* Ca₂InBi₆ in C2/m: r2SCAN+rVV10 reflectance at a wavelength of 450 nm 62 %, reflectance at a wavelength of 550 nm 65 %, reflectance at a wavelength of 633 nm 66 %, reflectance at a wavelength of 650 nm 66 %